Simulation summary

Formula & Space group & Case & Theory & γ$_{el}$ [mJ/(mol K²)] \\
\hline
CrRh$_2$Pt$_3$ & Cm & - & PBEsol+DMFT & 31.278 \\
Hf3TiSn2 & Fmm2 & - & PBEsol+DMFT & 5.736 \\
VFeCoRh & Pmmm & - & PBEsol+DMFT & 22.424 \\
MgScIrNi & F-43m & (110) surface, 4.4 Å film & PBEsol+DMFT & 4.352 \\
Ir$_4$Co$_5$ & I4/mmm & - & PBEsol+DMFT & 51.147 \\
Mn$_4$Ga$_4$Al$_3$In & Imm2 & - & PBEsol+DMFT & 116.32 \\
TaVWRu & P4mm & - & PBEsol+DMFT & 4.580 \\
Rh$_4$Co & R$\bar{3}$m & - & PBEsol+DMFT & 33.910 \\
C15 TaV$_2$ & Fd$\bar{3}$m & - & PBEsol+DMFT & 17.697 \\
Sc$_3$CoIn$_2$ & P4/mmm & - & PBEsol+DMFT & 15.030 \\
VGaFe$_2$ & P4/mmm & with the lattice vectors of VGaRu$_2$ & PBEsol+DMFT & 6.188 \\
Ni$_2$Ir & P$\bar{6}$m2 & - & PBEsol+DMFT & 16.575 \\
BaCo$_2$Ge & P6$_3$/mmc & - & PBEsol+DMFT & 34.032 \\
NbCo2NiSi5 & P3m1 & +0.5% uniaxial strain along [1-100] & PBEsol+DMFT & 5.121 \\
Ni5Al7 & Amm2 & - & PBEsol+DMFT & 14.27 \\
NbCoSe$_2$ & P$\bar{4}$m2 & biaxially strained by +1.2% in the (001) plane & PBEsol+DMFT & 13.096 \\
BaNdV$_2$O$_5$ & P4/mmm & - & PBEsol+DMFT & 50.940 \\
TiTaIr$_2$(110) surface & P4/mmm & thickness t = 4.1 Å & PBEsol+DMFT & 11.528 \\
TaTiMn$_4$Al$_2$ & P4/mmm & - & PBEsol+DMFT & 76.488 \\
Nb$_5$Rh & P2/m & - & PBEsol+DMFT & 14.028 \\
TaFeCoGa & F-43m & - & PBEsol+DMFT & 22.696 \\
TiAu5Zn4 & P4/mmm & - & PBEsol+DMFT & 16.07 \\
IrCo$_4$Pt & P$\bar{3}$m1 & - & PBEsol+DMFT & 86.22 \\
NiTi & P21/m & +3.6% shear strain between [100] and [010] & PBEsol+DMFT & 2.834 \\